| crystal | symmetry | system | functional | result |
|---|---|---|---|---|
| CaTa2O6 | P-31m | - | DFT-LDA | Debye temperature from elastic constants 401.8 K |
| PtPd$_{2}$Zn$_{6}$ | #12 | - | MACE-MPA-0 (machine-learned potential) | Voigt–Reuss–Hill shear modulus 37.46 GPa; Young's modulus (Voigt–Reuss–Hill average) 101.0 GPa; ν$_{H}$ 0.349; v$_{L}$ (polycrystal) 3.982 km s⁻¹; shear sound speed (polycrystalline) 1.919 km s⁻¹; Debye temperature from elastic constants 263.3 K |
| BaMgAsBr | #129 | (110) plane strained biaxially by +1% | GGA-PBEsol | computed minimum direct energy gap 1.311 eV |
| Fe$_{2}$PtPd$_{3}$Ir$_{2}$ | #47 | - | MS-B86bl | density of states within about 0.2 eV of the Fermi energy 0.901 states/eV per atom; DOS spin polarization near E$_{F}$ 5.80 %; largest on-site spin moment 3.353 Bohr magnetons |
| Nb$_{2}$VSb | #131 | - | r²SCAN | ρλ along the worst axis 37.9 ×10⁻¹⁶ Ω m² |
| Ti$_{8}$In$_{4}$BN$_{3}$ | #164 | - | r²SCAN | average Bader volume of Ti 10.5 Å^3; average Bader volume of In 25.5 Å^3; average Bader volume of B 14.5 Å^3; average Bader volume of N 12.2 Å^3 |
| Ba$_{3}$AgGa$_{4}$ | #59 | - | r²SCAN | average Bader volume of Ba 31.2 Å^3; average Bader volume of Ag 25.6 Å^3; average Bader volume of Ga 31.0 Å^3 |
| Na3YO3 | Pm-3m | on the lattice of Na3LaO3 | HSE | computed E$_{gap}$ 2.9 eV |
| K3YBi2Se6 | C2/m | - | r²SCAN+rVV10 shifted to the HSE06 gap | refractive index at 589 nm normal to the ab plane 2.76; n (E ∥ a, λ = 589 nm) 3.18; refractive index along the b axis at 589 nm 3.18 |
| Ti$_{3}$IrO | #140 | - | r²SCAN | Ti 3d PDOS at E$_{F}$ (states/eV/Ti atom) 0.73; Ir 5d PDOS at E$_{F}$ (states/eV/Ir atom) 0.30; O 2p PDOS at E$_{F}$ (states/eV/O atom) 0.038 |
| W$_{2}$Rh$_{5}$Ir | #38 | - | r²SCAN | E$_{form}$ -0.3 eV atom⁻¹ |
| HgBe$_{2}$Te$_{3}$ | #44 | (1 3 2)-oriented surface | r²SCAN+rVV10 | surface energy per unit area 0.4 J/m2 |
| La$_{3}$CuGe$_{3}$ | #44 | (001) plane strained biaxially by -3% | GGA-PBEsol | mean atomic volume 23 Å^3/atom |
| Ba3Y2O6 | I4/mmm | (101) surface, ending in O over Y, from the bulk band edges | HSE | CBM depth below vacuum 0.6 eV |
| NaPb2MoF8 | P2/m | - | r²SCAN+U | energy separation to the next valence band of the same spin 0.14 eV |
| LiMgBN$_{2}$ | #119 | temperature: 300, mass of: Li, mass: 23.0 | Boltzmann equation in the hybrid HSE06, with Li's mass set to 23 | average lattice thermal conductivity at room temperature from the Boltzmann transport equation (HSE06, mass of one element changed) 24.12 W/(m·K); largest eigenvalue of the κ$_{l}$ tensor at room temperature (Peierls–Boltzmann equation, HSE06, mass of one species rescaled) 26.55 W/(m·K); smallest principal value of the HSE06 BTE lattice thermal conductivity tensor at room temperature with the mass of one element artificially altered 19.26 W/(m·K); lattice thermal conductivity anisotropy ratio κ$_{max}$/κ$_{min}$ at room temperature (BTE, HSE06, one element's mass changed) 1.38; isotopically pure κ$_{lat}$ at room temperature (orientational average, phonon BTE, HSE06, mass substitution on one element) 25.45 W/(m·K); average fractional linewidth Γ/ω at room temperature from the HSE06 phonon BTE with a fictitious mass for one atomic species 1.27 % |